{"compound": "TiSi2(010) [Fddd] on SnWO4(010)", "method": "r²SCAN+rVV10 with HSE06 band edges", "remark": "this method failed a lab check: a barrier's change between two metals on one substrate", "electron injection barrier [eV]": 0.110, "hole injection barrier [eV]": 1.67}